DFT results

At the DFT-r2SCAN level, orthorhombic La8YIn2 (Immm) shows a formation energy of -0.20 eV atom⁻¹.

At the revTPSS level, Sc2MgGeO5 (P3m1) (remark: doubtful: it includes the strain energy of another functional's geometry) shows a formation energy of -2.61 eV atom⁻¹.

According to DFT-r2SCAN, bcc Co has a formation energy of -0.01 eV atom⁻¹. Experiment gives Co (β, fcc, Fm-3m) a formation enthalpy of 0.11 kcal/mol (298 K, relative to α hexagonal Co).

According to PET-MAD-S 1.6 (machine-learned potential), Cu2BiSbS2Cl4 (Amm2) has a formation energy of -0.70 eV atom⁻¹.

According to DFT-r2SCAN, tetragonal Fe6AlSn (P4/mmm) has a formation energy of -0.02 eV atom⁻¹.

At the r²SCAN+rVV10 level, monoclinic BaSnBr6 (C2/m) shows a formation energy of -1.36 eV atom⁻¹.

At the r²SCAN+U level, orthorhombic Tl2SrUF8 (Pmmm) shows a formation energy of -3.38 eV atom⁻¹.

At the DFT-r2SCAN level, orthorhombic Sc3NiC4 (Immm) shows a formation energy of -0.54 eV atom⁻¹.

According to DFT (LDA), trigonal Na2BaO2 (P-3m1) (remark: doubtful: it includes the strain energy of another functional's geometry) has a formation energy of -1.96 eV atom⁻¹.

According to DFT-r2SCAN, tetragonal Ca2Pd4Ge3Bi (P-4m2) has a formation energy of -0.63 eV atom⁻¹.

According to r²SCAN0, orthorhombic Ba3P3O10Cl (Pca2_1) has a formation energy of -3.02 eV atom⁻¹.

At the DFT-r2SCAN level, orthorhombic CaVO3 (Pnma) shows a formation energy of -3.02 eV atom⁻¹.

According to DFT-r2SCAN, rhombohedral ScAl(BO3)2 (R-3) has a formation energy of -3.12 eV atom⁻¹.

According to DFT-r2SCAN, tetragonal Pd6InSb (P4/mmm) has a formation energy of -0.46 eV atom⁻¹.

At the DFT-r2SCAN level, tetragonal CmIr2P2 (P4/nmm) shows a formation energy of -1.04 eV atom⁻¹.

At the DFT-PBEsol level, cubic CrRuIrGa (F-43m) (remark: not the ground state) shows a formation energy of -0.24 eV atom⁻¹.